Computed values

r2SCAN with HSE06 band edges predicts that N on O's site in Y2Mo3O12 in P-421m (site 4e at 0.37 0.87 0.69) has a no-phonon line energy for electron trapping by the defect in charge state 0 of 2.62 eV, a Franck-Condon shift d$_{FC}$ for capture of an electron by a center of charge 0 of 0.91 eV, an average phonon energy ⟨ħω⟩ for electron trapping at a defect of charge 0 of 71 meV, a lower bound to the Huang-Rhys S factor for electron capture at a centre in charge state 0 of 12.8, a classical barrier for nonradiative electron capture in the 0 charge state of 0.80 eV and an emission peak energy for radiative electron capture in charge state 0 of 1.71 eV.

r2SCAN with HSE06 band edges predicts that O-site N in double perovskite Ba$_2$CaTeO$_6$ has a no-phonon line energy for electron trapping by the defect in charge state 0 of 2.87 eV, a Franck-Condon shift d$_{FC}$ for capture of an electron by a center of charge 0 of 1.17 eV, an average phonon energy ⟨ħω⟩ for electron trapping at a defect of charge 0 of 52 meV, a lower bound to the Huang-Rhys S factor for electron capture at a centre in charge state 0 of 22.3, a classical barrier for nonradiative electron capture in the 0 charge state of 0.62 eV and an emission peak energy for radiative electron capture in charge state 0 of 1.70 eV.